cobalt manganese sulfide (Co5MnS8) in F-43m; r²SCAN; volume magnetization μ0M 0.11 T
niobium rhodium indium antimonide (Nb2Rh2InSb) in I-42d; r²SCAN; strongest infrared line wavenumber 215 1/cm; IIR of the strongest band 1234 km/mol; ΣI_IR 3181 km/mol; highest polar longitudinal optical phonon frequency 261 1/cm
strontium lanthanum scandium oxide (SrLaScO4) in Cmc21; r²SCAN (remark: has imaginary modes); most imaginary phonon frequency -126 1/cm; phonon cutoff frequency 739 1/cm
intermetallic PtAu3 in R-3m; r²SCAN; reflectivity at 450 nm 55 %; reflectivity at 550 nm 62 %; reflectivity at 633 nm 64 %; reflectivity at 650 nm 65 %
intermetallic NaMgBi in R-3m; r2SCANh; theoretical energy gap 1.11 eV
strontium phosphide (Sr8P5) in C2/m; r2SCAN+rVV10; bulk resistivity times mean free path along the axis where the product is largest 263 ×10⁻¹⁶ Ω m²; spin polarisation of the current 11 %
scheelite-type BaWO4 in I41/a, (001) slab; r²SCAN; surface energy σ 0.45 J/m²
barium cobalt zinc germanide (BaCoZn2Ge) in P4/mmm; r²SCAN; bulk modulus B0 67 GPa
intermetallic Li3Cu in Pmm2; r2SCAN+D4; mean atomic volume 14.8 Å3/atom
lanthanum rhodium platinum phosphide (La2RhPtP2) in P-6m2; r²SCAN; average La Bader charge 1.66 e; average Rh Bader charge -0.72 e; average Pt Bader charge -0.92 e; average P Bader charge -0.84 e
strontium copper oxide (Sr2CuO4) in I4/mmm, at a pressure of 8 GPa; r²SCAN; lowest q = 0 optical phonon frequency ν_opt (minus sign if imaginary) 138.6 1/cm
CaPtAl in Pnma; r²SCAN; Vzz at the Ca nucleus 1.87 ×10²¹ V/m²; asymmetry parameter η of the Ca EFG tensor 0.21; magnitude of the Ca quadrupole coupling constant 1.84 MHz; position of the highest-frequency peak in the calcium NQR spectrum 0.393 MHz; Vzz at the Al nucleus -1.05 ×10²¹ V/m²; asymmetry parameter η of the Al EFG tensor 0.15
PbSn2GeTe4 in Pm; strained cells' levels (r2SCAN, without spin-orbit coupling); electron deformation potential 4.1 eV
AlPS4 in I-4; HSE; theoretical smallest direct band-gap energy Eg,dir 3.77 eV
KAg2SbS3 in P-1; MS2; ΔEf -0.45 eV/atom
intermetallic NiRh3Ga2 in P-3m1; r²SCAN; d ln μ/d ln V of the magnetic moment μ 0.53; bulk modulus 217 GPa